compound; symmetry; method; result
wurtzite AlAs; -; GFN1-xTB (tight binding); volume of the conventional unit cell (Z = 2) 86.75 Å³
Ni5SbTe2; I4/mmm; DFT (PBEsol); "volume of the unit cell 262.2 Å³; number of atoms in the cell 16; volume per atom 16.39 Å³"
tetragonal Fe₅Al₄Si; P4/mmm; DFT (PBEsol); "unit-cell volume 112.2 Å³; number of formula units Z 1"
tetragonal Cu₂ZnCl₄; I-42m; r2SCAN+rVV10; "unit cell volume 291.6 Å³; number of atoms in the cell 14"
monoclinic KFeAs₂; P2₁/m; DFT (PBE); "unit cell volume (8 atoms) 192.4 Å³; volume per atom 24.05 Å³"
ZnTe; F-43m; r2SCAN+D4; unit cell volume (8 atoms) 225.5 Å³
monoclinic HfGe₂SiO₈; Pm; DFT (r2SCAN); "unit cell volume 116.4 Å³; number of formula units Z 1"
cubic Al; Fm-3m; DFT (PBEsol); "unit cell volume 64.74 Å³; number of atoms in the cell 4; volume per atom 16.18 Å³"
Na3Ni2CoO6; C2/m; DFT (r2SCAN); "cell volume V 230.2 Å³; number of atoms in the cell 24"
TiPt5Ge; P4/mmm; DFT (r2SCAN); "unit-cell volume 109.9 Å³; number of formula units Z 1"
La3Cd2Sb3O14; R-3m; DFT (r2SCAN); unit cell volume (hexagonal axes, Z = 3) 907.5 Å³
tetragonal Sc₂Co; I4/mcm; PET-OMat-S (machine-learned potential); "unit-cell volume 224.7 Å³; number of formula units Z 4"
anti-CdI2-type Ta₂C; -; vdW-DF-cx; unit cell volume (Z = 1) 40.98 Å³
rhombohedral Cd₄ZnSeTe₄; R3m; DFT (PBEsol); "unit cell volume (hexagonal axes) 949.1 Å³; number of formula units Z 3"
orthorhombic Li₂CaMg₁₀; Fmmm; DFT (r2SCAN); "unit cell volume 1227 Å³; number of formula units Z 4; volume per atom 23.60 Å³"
tetragonal BaSr₃F₄Cl₄; I4mm; DFT (PBE); "unit cell volume (24 atoms) 514.0 Å³; volume per atom 21.42 Å³"
cubic Cu₂MoO₄; Fd-3m; DFT (r2SCAN); "unit cell volume (Z = 8) 632.4 Å³; volume per atom 11.29 Å³"
monoclinic TiF₄; P2₁/c; r2SCAN+rVV10; volume of the unit cell (20 atoms) 247.6 Å³
tetragonal NbZrTi₂O₈; P-4m2; MACE-MPA-0 (machine-learned potential); "volume of the unit cell 130.2 Å³; number of atoms in the cell 12"
monoclinic In₃Ga₂Sb₅; Cm; BEEF-vdW; "unit cell volume 691.6 Å³; number of formula units Z 2"
tetragonal BaSr₃Ni₄Si₄; I4mm; DFT (r2SCAN); "volume of the unit cell 587.3 Å³; number of formula units Z 2"
rhombohedral Ta₃WC₃; R3m; MACE-MPA-0 (machine-learned potential); "unit-cell volume (hexagonal axes) 253.0 Å³; number of formula units Z 3"
triclinic InAl₃Sb₄; P1; DFT (PBEsol); "volume of the conventional unit cell (8 atoms) 243.3 Å³; volume per atom 30.41 Å³"
monoclinic AgAl; Pm; MACE-MPA-0 (machine-learned potential); "conventional cell volume 134.1 Å³; number of atoms in the cell 8"
tetragonal CdBeZnHgTe₄; I-4; hybrid DFT (HSE06); "volume of the unit cell 478.8 Å³; number of atoms in the cell 16; volume per atom 29.92 Å³"
monoclinic Co₂GeTe₅; P2₁/c; r2SCAN+rVV10; "cell volume V 711.7 Å³; number of atoms in the cell 32; volume per atom 22.24 Å³"
cubic LaZn; Pm-3m; vdW-DF; "unit cell volume (Z = 1) 56.07 Å³; volume per atom 28.04 Å³"
hexagonal NbC; P-6m2; DFT-LDA; unit cell volume (Z = 1) 22.73 Å³
KNaPo; P4/nmm; DFT (r2SCAN); "volume of the unit cell 224.1 Å³; number of atoms in the cell 6"
tetragonal CaMgGa₂; I-42d; r2SCAN+rVV10; cell volume V (16 atoms) 416.8 Å³
tetragonal In₄PAs₃; P-4m2; PET-MAD-S 1.6 (machine-learned potential); "conventional cell volume 221.8 Å³; number of formula units Z 1; volume per atom 27.72 Å³"
orthorhombic Na₂Zn₂Si₂O₇; Ama2; r2SCAN+rVV10; "cell volume 628.7 Å³; number of atoms in the cell 52"